First-principles data

* zinc blende ZnTe, -1.2% axial strain in the [110] direction: GGA-PBEsol energy difference ΔE with respect to the unstrained lattice 1.049 meV/atom, uniaxial stress (tension positive) -0.807 GPa
* YGe₂TaO₈ in I-4m2, +4.5% axial strain in the [001] direction: GGA-PBEsol energy difference ΔE with respect to the unstrained lattice 25.24 meV/atom, uniaxial stress (tension positive) 14.71 GPa
* InAl₃Sb₃As in P3m1, (11-20) biaxial strain, ε∥ = +2%, ε⊥ = 0: r²SCAN energy difference ΔE with respect to the unstrained lattice 9.412 meV/atom, average in-plane stress (σxx + σyy)/2 (tensile > 0) 2.455 GPa
* USn in R-3m, +1.6% uniaxial strain along [0001]: MACE-MPA-0 (machine-learned potential) energy difference ΔE with respect to the unstrained lattice 4.055 meV/atom, uniaxial stress (tension positive) 3.317 GPa
* intermetallic Hf₂CrMn₃ in R-3m, -0.75% axial strain in the [1-100] direction: MACE-MPA-0 (machine-learned potential) energy difference ΔE with respect to the unstrained lattice 0.451 meV/atom, uniaxial stress (tension positive) -1.309 GPa
* ZrSn2S3Se3 in P3m1, -0.75% uniaxial strain along [11-20]: r2SCAN+D3(BJ) energy difference ΔE with respect to the unstrained lattice 0.505 meV/atom, uniaxial stress (tension positive) -0.888 GPa
* half-Heusler NbIrGe, -3% axial strain in the [111] direction: PET-OMat-S (machine-learned potential) energy difference ΔE with respect to the unstrained lattice 11.68 meV/atom, uniaxial stress (tension positive) -6.916 GPa
* intermetallic CoNi₂CuSn₄ in P3m1, +1.12% shear, axes [0001] and [11-20]: PET-MAD-S 1.6 (machine-learned potential) energy difference ΔE with respect to the unstrained lattice 0.472 meV/atom, τ 0.793 GPa
* RuO2 in P42/mnm, +1% biaxial strain in the (110) plane, other dimensions held: GFN1-xTB (tight binding) energy difference ΔE with respect to the unstrained lattice 2.767 meV/atom, average in-plane stress (σxx + σyy)/2 (tensile > 0) 3.980 GPa
* ordered Cd₀.₅Zn₀.₅S in P-4m2, +1.6% axial strain in the [001] direction: MS1 energy difference ΔE with respect to the unstrained lattice 1.026 meV/atom, uniaxial stress (tension positive) 1.008 GPa
* rock salt MgO, +0.5% axial strain in the [111] direction: rigid-ion Morse (force field) energy difference ΔE with respect to the unstrained lattice 0.194 meV/atom, uniaxial stress (tension positive) 1.310 GPa
* intermetallic FeCo₈ in I4/mmm, -0.8% axial strain in the [100] direction: MEAM (force field) energy difference ΔE with respect to the unstrained lattice 0.544 meV/atom, uniaxial stress (tension positive) -1.969 GPa
* intermetallic FePd₇ in Fm-3m, +0.75% equibiaxial strain in (110): SevenNet-0 (machine-learned potential) energy difference ΔE with respect to the unstrained lattice 1.243 meV/atom, average in-plane stress (σxx + σyy)/2 (tensile > 0) 1.746 GPa
* ordered ZnS₀.₂₅Se₀.₇₅ in P3m1, -1% equibiaxial strain in (0001): Stillinger-Weber (force field) energy difference ΔE with respect to the unstrained lattice 1.747 meV/atom, average in-plane stress (σxx + σyy)/2 (tensile > 0) -1.302 GPa
* titanium indium nitride (Ti₂InN) in P6₃/mmc, -1.5% equibiaxial strain in (0001): PET-OMAD-S (machine-learned potential) energy difference ΔE with respect to the unstrained lattice 4.846 meV/atom, average in-plane stress (σxx + σyy)/2 (tensile > 0) -3.955 GPa
* 3R-WS2 in R3m, -1.6% uniaxial strain along [1-100]: rVV10 energy difference ΔE with respect to the unstrained lattice 3.223 meV/atom, uniaxial stress (tension positive) -3.506 GPa
* In₅GaP₄Sb₂ in Pmm2, -0.8% equibiaxial strain in (010): MACE-MPA-0 (machine-learned potential) energy difference ΔE with respect to the unstrained lattice 1.101 meV/atom, average in-plane stress (σxx + σyy)/2 (tensile > 0) -0.777 GPa
* magnesium indium hafnium oxide (MgIn₂HfO₆) in R-3, -1% axial strain in the [1-100] direction: r²SCAN energy difference ΔE with respect to the unstrained lattice 0.911 meV/atom, uniaxial stress (tension positive) -2.158 GPa
* indium sulfide (In₂S₃) in R-3c, -0.75% axial strain in the [0001] direction: PET-OMat-S (machine-learned potential) energy difference ΔE with respect to the unstrained lattice 0.320 meV/atom, uniaxial stress (tension positive) -0.586 GPa
* Ga₂AlP₂As in P3m1, +2.4% equibiaxial strain in (0001): MS0 energy difference ΔE with respect to the unstrained lattice 10.36 meV/atom, average in-plane stress (σxx + σyy)/2 (tensile > 0) 3.667 GPa
* cesium potassium yttrium bromide (Cs₂KYBr₆) in Fm-3m, +1.2% equibiaxial strain in (001): PET-OMAD-S+D3(BJ) (machine-learned potential) energy difference ΔE with respect to the unstrained lattice 1.565 meV/atom, average in-plane stress (σxx + σyy)/2 (tensile > 0) 0.540 GPa
* Cu2ZnGaTe4 in I-4, +0.5% uniaxial strain along [100]: SevenNet-l3i5 (machine-learned potential) energy difference ΔE with respect to the unstrained lattice 0.104 meV/atom, uniaxial stress (tension positive) 0.240 GPa
* barium magnesium oxide (BaMg₂O₃) in Immm, -0.75% equibiaxial strain in (010): MACE-MPA-0 (machine-learned potential) energy difference ΔE with respect to the unstrained lattice 0.773 meV/atom, average in-plane stress (σxx + σyy)/2 (tensile > 0) -1.237 GPa
* chromium telluride (CrTe₂) in Pnnm, +0.5% equibiaxial strain in (001): MACE-MPA-0 (machine-learned potential) (remark: not the ground state) energy difference ΔE with respect to the unstrained lattice 0.437 meV/atom, average in-plane stress (σxx + σyy)/2 (tensile > 0) 0.539 GPa